Calculated properties

When Ba4Y2Cu6O13 (Pmmm) (at 300 K) is calculated with r²SCAN, the median v$_g$ (heat carriers, lowest-κ direction) is 1.9 km/s and the median relaxation time τ of the heat carriers in the most thermally resistive direction is 7.4 ps.
When triclinic AgNi(SO$_4$)$_2$ (#2) (at 300 K) is calculated with r2SCAN+U, the median v$_g$ (heat carriers, lowest-κ direction) is 1.1 km/s.